LaMnB (P4/nmm)
functional: r2SCAN+rVV10
remark: the magnetic order is undecided
highest magnetic moment on any atom: 2.22 μ_B
saturation magnetization: 0.49 T
abs(P(E_F)): 12 %
energy change from FM to the most stable non-FM ordering: -1 meV per magnetic atom

Ca2PdAu (Fm-3m), +1% biaxial strain in the (110) plane
functional: hybrid DFT (HSE06)
lowest zone-center optical phonon frequency (negative if imaginary): 42.07 1/cm